The (100) surface of Mo5TeO16 in Pma2 was studied in r2SCAN, where its surface ionisation energy equals 6.01 eV.
Within r2SCAN, Mg₂Pd₂Sn in P4/mbm is found to have a R(450 nm) of 66 %, a R(550 nm) of 73 %, a R(633 nm) of 76 % and a R(650 nm) of 77 %.
Pd₄AuS in C2/c was studied in r2SCAN, where its unscreened Drude plasma frequency ħω_p equals 3.67 eV, its lowest principal unscreened plasma frequency equals 3.54 eV, its negative of the ratio of the real to the imaginary part of the permittivity at 633 nm equals 0.07, its solar absorptance of an opaque sample equals 41 %, its visible light transmittance of a 10 nm film equals 23 % and its width of the energy range where the principal components of Re ε differ in sign equals 0.00 eV.
Within r2SCAN, Zr₂Ag in Cmcm is found to have a Fermi-level density of states of 1.05 per eV per atom.
Within r2SCAN+rVV10, Rb₃La₂SmS₆ in C2/m is found to have an average volume per atom of 29.6 Å³ per atom.
Within r2SCAN, Ni2ZrGe in P63/mmc is found to have an average volume per atom of 14.2 Å³ per atom.
Ce₃AgSiS₇ in P6₃ was studied in HSE06, where its smallest principal electron effective mass equals 0.64 m_0, its electron effective mass along the heaviest direction equals 1.5 m_0, its m*_DOS (electrons) equals 1.1 m_0, its effective density of states in the conduction band at 300 K equals 2.7e+19 per cm³, its hole effective mass equals 2.1 m_0 and its mh* in the lightest direction equals 1.6 m_0.
Within r2SCAN, against HSE06's band edges, a vanadium-for-In substitution in In₆MoO₁₂ in R-3 is found to have a donor ionization energy ΔED from the conduction band edge of 0.82 eV and an ionisation energy of the defect's deepest level with respect to the closer band edge of 0.98 eV.
Na₂MnAuBr₆ in P1 was studied in r2SCAN+U+rVV10 shifted to the HSE06 gap, where its n(589 nm) at 21° from the b axis equals 1.24, its 589 nm refractive index for polarization 56° off the c-axis equals 1.50 and its index of refraction at 589 nm along a principal axis tilted 37° from a equals 1.87.
Within r2SCAN+U, MgAm₂VO₆ in C2/m is found to have an electron effective mass of 4.60 m_0.
Within HISS, the (100) surface of YSc2N3 in P21/m (16.9 Å film) (remark: doubtful: it includes the strain energy of another functional's geometry) is found to have an E_surf of 3.31 J/m^2.
Within r2SCAN, Sc₃Pt₄Al₇ in C2/m is found to have a G-modulus of 47.3 GPa, an E of 127 GPa, a Poisson's ratio σ of 0.34, a mass density of 7.71 g cm⁻³, a bulk modulus −V(∂P/∂V) of 129 GPa and a universal anisotropy of 0.55.